Compound	Space group	Functional	Result
SrAl4	I4/mmm	r2SCAN	spin polarisation of the current, negative for the minority spin 0.00 %; lowest plasma frequency of any direction 2.43 eV; highest plasma frequency of any direction 5.06 eV; resistivity times mean free path 22.9 10⁻¹⁶ Ω m²; resistivity times mean free path, along the best axis 17.6 10⁻¹⁶ Ω m²; resistivity times mean free path, along the worst axis 57.4 10⁻¹⁶ Ω m²
InS4Zr2	P2/m, No. 10	r2SCAN+rVV10	spin polarisation of the current, negative for the minority spin 0.00 %; root-mean-square Fermi velocity 4.71 10⁵ m/s; lowest plasma frequency of any direction 1.47 eV; resistivity times mean free path 29.4 10⁻¹⁶ Ω m²; resistivity times mean free path, along the best axis 19.2 10⁻¹⁶ Ω m²; resistivity times mean free path, along the worst axis 110.0 10⁻¹⁶ Ω m²
Nb2AuAl3	P63/mmc	r2SCAN	spin polarisation of the current, negative for the minority spin 0.00 %; lowest plasma frequency of any direction 1.95 eV; highest plasma frequency of any direction 3.44 eV; resistivity times mean free path 30.6 10⁻¹⁶ Ω m²; resistivity times mean free path, along the best axis 17.0 10⁻¹⁶ Ω m²; resistivity times mean free path, along the worst axis 51.0 10⁻¹⁶ Ω m²
ZrGa2-type Al2Ti	-	r2SCAN	spin polarisation of the current, negative for the minority spin 0.00 %; lowest plasma frequency of any direction 3.00 eV; highest plasma frequency of any direction 4.07 eV; resistivity times mean free path 19.2 10⁻¹⁶ Ω m²; resistivity times mean free path, along the best axis 15.1 10⁻¹⁶ Ω m²; resistivity times mean free path, along the worst axis 25.1 10⁻¹⁶ Ω m²